With DFT (PBEsol), we obtain for Au2AgRbSe2 in C2/m an energy of formation of -0.4 eV/atom.

With r2SCAN meta-GGA, we obtain for K4GeO4 in P-1 a bulk over shear modulus of 2.90, a longitudinal sound speed of 4.48 km/s, a transverse sound speed of 2.18 km/s, a mean sound speed of 2.45 km/s, a Debye temperature of 276 K and a minimum lattice thermal conductivity of 0.71 W/(m K).

With r2SCAN + spin-orbit coupling, we obtain for Cu3Au-type Pt3Ti (remark: The undoped crystal's own electrons and holes change the coefficient by 10 μV/K or more up to 10²¹ per cm³ at 300 K, up to 10²¹ at 600 K and up to 10²¹ at 900 K, and the second set's often at heavier doping and lower temperature too. Those values, of which some even have their sign reversed, hang on the overlap, and on giving electrons and holes the same relaxation time. HSE06 gives these bands no gap) a undoped Seebeck coefficient (300 K) of -13 μV/K, a undoped Seebeck coefficient (600 K) of -22 μV/K and a undoped Seebeck coefficient (900 K) of -20 μV/K.

Calculations on Sr2MnWO6 in C2/m with r2SCAN+U yield an elastic constant (C46) of 4.0 GPa.

With r2SCAN meta-GGA, we obtain for Cu substituting for Cd (site 2 of 3) in Cd2HgS3 in P1 (1 in 12) (remark: doubtful: the moment doesn't fit the electron count, so bands are partly filled on this k-mesh) a theoretical widest gap near the Fermi level of 0.597 eV and a theoretical gap between filled and empty levels of 0.000 eV.

Calculations on C11H12F2O4 in C2 with r2SCAN+rVV10 yield a hole mass (along b) of 1.5 m_e and a hole mass (along c) of 33 m_e.

Calculations on C15H17Cl2NO in Cc with r2SCAN+rVV10 yield a mean Bader charge (C) of 0.14 e, a mean Bader charge (H) of 0.03 e, a mean Bader charge (O) of -1.12 e, a mean Bader charge (N) of -1.09 e and a mean Bader charge (Cl) of -0.23 e.

Calculations on PtPdCuSe4 in Imma with r2SCAN meta-GGA yield a theoretical band gap of 0.0 eV.

Calculations on YScIn2Te4 in P2/m with r2SCAN+rVV10 yield a bulk modulus of 34 GPa.

With r2SCAN meta-GGA, we obtain for Hf6ON in R-3 a states at the Fermi level of 0.36 per eV per atom.

Calculations on Ga4Pt4Pd5 in I4/m with r2SCAN meta-GGA yield a states at the Fermi level per eV per atom of its element (Pd 4d) of 0.26, a states at the Fermi level per eV per atom of its element (Pt 5d) of 0.37, a states at the Fermi level per eV per atom of its element (Ga 4s) of 0.065 and a states at the Fermi level per eV per atom of its element (Ga 4p) of 0.28.

Calculations on the (201) surface of orthorhombic Fe3B in Pnma with r2SCAN meta-GGA yield a surface energy of 2.7 J/m2.

With r2SCAN meta-GGA, we obtain for Ag2Pd6P in Fm-3m an elastic constant (C11) of 196 GPa, an elastic constant (C12) of 126 GPa and an elastic constant (C44) of 23.4 GPa.

With r2SCAN meta-GGA, we obtain for Al5Fe2La in Immm a bulk modulus of 85 GPa.

With r2SCAN meta-GGA, we obtain for Rh2VAl in I4/mmm a reflectance (450 nm) of 54 %, a reflectance (550 nm) of 57 %, a reflectance (633 nm) of 54 % and a reflectance (650 nm) of 53 %.

With r2SCAN meta-GGA, we obtain for AlGaAu3 in Pmmn a colour CIELAB (L*) of 88, a colour CIELAB (a*) of -1, a colour CIELAB (b*) of 4 and a colour CIELAB (C*) of 4.